First-principles data

Ta4FeGe3 (space group I4/mcm) by r²SCAN -> ρ × λ (worst axis) 29.5 ×10⁻¹⁶ Ω m², spin polarization of the current -13 %
TiNb₂AlC₂ (space group P6₃/mmc) by r²SCAN -> magnetic moment per atom 0.00 μB per atom